formula & space group & functional & result \\
\hline
La2SnO4 & C2/c & r2SCAN+rVV10 & unit cell volume 991.8 Å³; number of atoms in the cell 56; volume per atom 17.71 Å³ \\
Sc3AgO & Cmcm & r²SCAN & unit cell volume 344.8 Å³; number of formula units Z 4; volume per atom 17.24 Å³ \\
CoFe & Cmmm & PBE & unit cell volume (Z = 2) 45.72 Å³ \\
NaLaRuH6 & F-43m & WC & unit cell volume 376.8 Å³; number of atoms in the cell 36; volume per atom 10.47 Å³ \\
CaPd5C3 & P1 & r²SCAN & unit cell volume 1014 Å³; number of formula units Z 8 \\
BiIn3Te4 & I4/mmm & r2SCAN+rVV10 & unit cell volume (Z = 2) 495.4 Å³; volume per atom 30.96 Å³ \\
TaNbWRu3 & Pm & PBEsol & unit cell volume (6 atoms) 91.17 Å³; volume per atom 15.20 Å³ \\
Ba3La & Cmmm & r²SCAN & unit cell volume 443.4 Å³; number of atoms in the cell 8 \\
Bi2ZnB2O7 & Pba2 & r²SCAN & unit cell volume 584.6 Å³; number of formula units Z 4 \\
rock-salt GeC & Fm-3m & r²SCAN & unit cell volume 82.12 Å³; number of atoms in the cell 8 \\
Sr2Pt3Cu & R-3m & PBEsol & unit cell volume (hexagonal axes) 341.0 Å³; number of atoms in the cell 18 \\
VTcO6 & C2 & r2SCAN+rVV10 & unit cell volume (Z = 2) 197.9 Å³ \\
V5Zn & C2/m & r²SCAN & unit cell volume 160.2 Å³; number of atoms in the cell 12; volume per atom 13.35 Å³ \\
Ca2Cd9Zn8 & R-3m & r²SCAN & unit cell volume (hexagonal axes) 1129 Å³; number of formula units Z 3 \\
BaSc2Te4O12 & P-1 & LAK & unit cell volume 331.0 Å³; number of atoms in the cell 19 \\
Fe7Ru & P-6m2 & PBEsol & unit cell volume 82.46 Å³; number of atoms in the cell 8 \\
1T-tin(IV) selenide & - & r2SCAN+rVV10 & unit cell volume (Z = 1) 79.22 Å³ \\
Hf2TiSe6 & P-31m & HSE06+D3 & unit cell volume 220.0 Å³; number of formula units Z 1; volume per atom 24.44 Å³ \\
Ge7C & Amm2 & GFN1-xTB (tight binding) & unit cell volume 343.4 Å³; number of atoms in the cell 16; volume per atom 21.46 Å³ \\
KNbS3 & Amm2 & vdW-DF3-opt1 & unit cell volume 231.2 Å³; number of formula units Z 2 \\
W2NCl8 & P-1 & r2SCAN+rVV10 & unit cell volume (11 atoms) 266.3 Å³ \\
InGa5AlSb7 & R3m & PET-MAD-S 1.6 (machine-learned potential) & unit cell volume (hexagonal axes) 1253 Å³; number of atoms in the cell 42; volume per atom 29.84 Å³ \\
Zr2TaNb3N2 & Imma & PET-OMat-S (machine-learned potential) & unit cell volume 497.5 Å³; number of atoms in the cell 32; volume per atom 15.55 Å³ \\
AlAsSe3 & Cmc2_1 & r2SCAN+rVV10 & unit cell volume (20 atoms) 492.4 Å³ \\